DFT results

- In4AlSb2P3 (Cm): DFT-LDA energy relative to the composition-weighted average of In4AlSb5 and In4AlP5 in their Imm2 forms 32.08 meV atom⁻¹